| Formula | Symmetry | Method | Average plasma frequency [eV] |
|---|---|---|---|
| Zr2SnC MAX phase | P63/mmc | r2SCAN+rVV10, from the Fermi surface | 4.83 |